| Compound | Space group | Case | Method | Result |
|---|---|---|---|---|
| MgCa3O4 | Pmmm | negative charge carriers (e⁻) | r²SCAN + spin-orbit coupling | maximum PF/τ at 300 K with a Seebeck coefficient of at least 100 μV/K in magnitude 6.4 ×10¹⁰ W/(m K² s); maximum PF/τ at 600 K with a Seebeck coefficient of at least 100 μV/K in magnitude 24 ×10¹⁰ W/(m K² s) |
| InSbTe2 | R3m | hole carriers | HSE06 + spin-orbit coupling | (PF/τ)_max (300 K) 12 ×10¹⁰ W/(m K² s); (PF/τ)_max (600 K) 35 ×10¹⁰ W/(m K² s); (PF/τ)_max (900 K) 62 ×10¹⁰ W/(m K² s) |
| Na3POS3 | Cmc2_1 | negative charge carriers (e⁻) | r²SCAN + spin-orbit coupling | (PF/τ)_max (300 K) 6.4 ×10¹⁰ W/(m K² s); (PF/τ)_max (600 K) 19 ×10¹⁰ W/(m K² s); (PF/τ)_max (900 K) 31 ×10¹⁰ W/(m K² s) |
| Al2Ge2O7 | P2_1/c | hole carriers | r²SCAN + spin-orbit coupling | (PF/τ)_max (300 K) 29 ×10¹⁰ W/(m K² s); (PF/τ)_max (600 K) 42 ×10¹⁰ W/(m K² s); (PF/τ)_max (900 K) 44 ×10¹⁰ W/(m K² s) |
| La2MgPdO6 | P21/c | electrons | HSE06 + spin-orbit coupling | (PF/τ)_max (300 K) 14 ×10¹⁰ W/(m K² s); (PF/τ)_max (600 K) 30 ×10¹⁰ W/(m K² s); (PF/τ)_max (900 K) 37 ×10¹⁰ W/(m K² s) |
| SnO | Cmce | negative charge carriers (e⁻) | HSE06 + spin-orbit coupling | (PF/τ)_max (300 K) 11 ×10¹⁰ W/(m K² s); (PF/τ)_max (600 K) 31 ×10¹⁰ W/(m K² s); (PF/τ)_max (900 K) 57 ×10¹⁰ W/(m K² s) |
| BaSe2S | P-42_1m | hole carriers | HSE06 + spin-orbit coupling | (PF/τ)_max (300 K) 23 ×10¹⁰ W/(m K² s); (PF/τ)_max (600 K) 49 ×10¹⁰ W/(m K² s); (PF/τ)_max (900 K) 61 ×10¹⁰ W/(m K² s) |
| NaZn2HP2O8 | P-1 | negative charge carriers (e⁻) | HSE06 + spin-orbit coupling | (PF/τ)_max (300 K) 3.0 ×10¹⁰ W/(m K² s); (PF/τ)_max (600 K) 8.3 ×10¹⁰ W/(m K² s); (PF/τ)_max (900 K) 15 ×10¹⁰ W/(m K² s) |